Task: estimate the r²SCAN+U and HSE06 result for LiNbO3-type NiTiO3 (remark: signs depend on the cell's orientation).
Answer: piezoelectric modulus e15 2.22 C m⁻², piezoelectric modulus e22 0.86 C m⁻², piezoelectric modulus e31 0.76 C m⁻² and piezoelectric modulus e33 1.48 C m⁻²

Q: What does r²SCAN+rVV10 and r²SCAN give for CdZnSe2 [Cm] (remark: signs depend on the cell's orientation)?
A: The piezoelectric modulus e31 is 0.04 C m⁻², the piezoelectric modulus e32 is -0.13 C m⁻², the piezoelectric modulus e33 is 0.06 C m⁻² and the piezoelectric modulus e35 is -0.10 C m⁻².